We ran r²SCAN+SOC on Co2HfSi2 [I4/mmm] (+3% biaxial strain in the (100) plane) and found that its density of states within about 0.2 eV of the Fermi energy is 0.433 states/eV per atom, its energy relative to the unstrained structure is 25.85 meV/atom and its average of the two in-plane principal stresses (tension taken as positive) is 10.06 GPa. We ran HSE06 hybrid DFT on a Si-on-O antisite in a-Hf18.18Si18.18N18.18O45.45 (at.%) (mean over sites) (remark: this method failed its lab check in oxides; a learned potential made the glass) and found that its (+/2+) thermodynamic transition level above the valence band edge is 2.96 eV, its (+/2+) thermodynamic transition level below the conduction band edge is 1.42 eV, its (0/+) thermodynamic transition level above the valence band edge is 2.22 eV, its donor ionization energy (0/+) is 2.16 eV, its acceptor ionization energy (−/0) is 3.62 eV and its (−/0) thermodynamic transition level below the conduction band edge is 0.77 eV. When ScHf2Cu4Si4 [Immm, #71] is calculated with r2SCAN meta-GGA, the volume per atom is 14.7 Å^3/atom. We ran r²SCAN+rVV10 on ZrO2 (110) (Fm-3m) with a CuAl (11-2) (C2/m) overlayer and found that its shortest interatomic distance across the interface is 1.81 angstrom and its interfacial dipole is 2.48 eV. We ran r2SCAN meta-GGA on Nb4V2Si3C3 [C2/c, #15] and found that its niobium 4d occupation number per atom is 4.2, its EF-referenced center of mass of the occupied Nb 4d partial DOS is -3.48 eV, its vanadium 3d occupation number per atom is 3.9, its EF-referenced center of mass of the occupied V 3d partial DOS is -2.69 eV, its silicon 3p occupation number per atom is 2.8 and its EF-referenced center of mass of the occupied Si 3p partial DOS is -3.76 eV. When MnHClF2 [P2_1/m, #11] is calculated with r²SCAN+U+rVV10, the energy above the hull (EAH) is 49 meV/atom and the calculated density is 3.23 g cm⁻³. We ran SevenNet-l3i5+D3(BJ) (machine-learned potential) on KSnFI2 [P2_1/m, #11] (+3% biaxial strain in the (001) plane) (remark: doubtful: it relaxed to a cell whose proportions differ from the given one's by over 8%) and found that its volume per atom is 32.2 Å^3/atom. We ran r²SCAN+rVV10 on the CF/BiClTe vdW heterojunction and found that its interlayer binding energy is 11.3 meV Å⁻² and its d_int is 3.26 angstrom.